compound  symmetry  case  theory  remark  surface energy σ [J m⁻²]
FeCoB2  P2_1/m  (210)-oriented surface  DFT-r2SCAN  -  2.1
ordered Mg0.5Zn0.5Te  Pna2_1  (010)-oriented surface, slab thickness = 17.7 Å  PET-OMat-S+D3(BJ) (machine-learned potential)  -  0.4
MgNi  P4/mmm  (211)-oriented surface, non-spin-polarized  DFT-r2SCAN  -  1.5
Ti2Al3  P4/m  (110)-oriented surface, slab thickness = 13.3 Å  EAM (force field)  -  1.5
BaPdCuGa2  P4/nmm  (110)-oriented surface, slab thickness = 10.9 Å  DFT-PBEsol  -  0.9
Na3BiSe3  P2_13  (201)-oriented surface  r2SCAN+rVV10  -  0.5
Ti4IrCu  P4/mmm  (110)-oriented surface, slab thickness = 4.2 Å  DFT-r2SCAN  -  2.1
LaAu3Ge  Cm  (010)-oriented surface, slab thickness = 9.7 Å  DFT-HSE06  doubtful: it includes the strain energy of another functional's geometry  0.9
SrLaCuTe3  P2_1/m  (010)-oriented surface, slab thickness = 4.4 Å  WC  doubtful: it includes the strain energy of another functional's geometry  0.5
C16H15CdClN2O2S  P-1  (010)-oriented surface, H-terminated, with H (out of CH), C (out of CH), H, 3 H, H and 3 C beneath  r2SCAN+rVV10  -  0.1
SrZnIn2Sn  I4mm  (112)-oriented surface  DFT-r2SCAN  -  0.5
CrSi12As6  R-3  (01-15)-oriented surface  DFT-r2SCAN  -  0.5
LiZn5Sn5VN12  Pc  (021)-oriented surface  DFT-r2SCAN  may be polar  1.6
BeZnSn2As4  I-42m  (101)-oriented surface, terminated by a half layer of Zn, with As beneath  DFT-r2SCAN  -  1.0
ReB  P-6m2  (21-30) surface  DFT-r2SCAN  -  3.6
Nb8Fe  Fmmm  (001) surface, 6.8 Å film  N12  doubtful: it includes the strain energy of another functional's geometry  2.6
Zr5CoSb3  P6_3/mcm  (10-10)-oriented surface, non-spin-polarized  DFT-PBEsol  -  1.2
La2CoGaO6  R-3  (10-14) surface, no spin  r2SCAN+U  -  1.4
Na2ThAs2  P-3m1  (10-11)-oriented surface, slab thickness = 10.3 Å  DFT-PBEsol  -  1.4
In3Te  Pnma  (001) surface, 12.9 Å film  PET-OMAD-S (machine-learned potential)  -  0.3
MgSn5  P-62m  (10-10)-oriented surface, slab thickness = 4.9 Å  DFT-r2SCAN  -  0.3
CrVN2  P6_3/mmc  (10-12)-oriented surface  DFT-r2SCAN  -  2.6
Hf2TiNb3O9N3  P2_1  (311)-oriented surface  DFT-r2SCAN  -  1.4
Cd3TeO6  R-3  (21-34)-oriented surface  DFT-r2SCAN  -  1.1
TiCuAl  P-6m2  (11-20)-oriented surface, slab thickness = 10.5 Å  HSEsol  doubtful: it includes the strain energy of another functional's geometry  2.1
Hg2P2O7·2H2O  P-1  (001)-oriented surface  r2SCAN+rVV10  -  0.5
CaYIr2Ga  Imm2  (100)-oriented surface, slab thickness = 10.1 Å  DFT (LDA)  doubtful: it includes the strain energy of another functional's geometry  1.7
ZrPtSn  F-43m  (100) surface, ending in half a plane of Pt over ZrSn  DFT-r2SCAN  -  1.9
Ca4RhAg  C2/c  (010) surface, ending in 2 Ca over Ag  DFT-r2SCAN  -  0.5
HfNbMn4  P6_3mc  (0001)-oriented surface  DFT-r2SCAN  -  2.4
PrNi2P2  I4/mmm  (101)-oriented surface, P-terminated, with Ni beneath  DFT-r2SCAN  -  1.2
Sc2ZrCo  Pnma  (010) surface, no spin  DFT-PBEsol  -  1.5